compound & space group & theory & remark & result \\
\hline
Er$_{2}$O$_{2}$Te & C2/c, no. 15 & r2SCAN & 4f moments left out & net magnetic moment 0.00 μB per formula unit \\
Y$_{3}$RuSb$_{4}$ & P$\bar{3}$m1, no. 164 & r2SCAN+rVV10 & the magnetic order is undecided & magnetic moment 0.10 μB per formula unit \\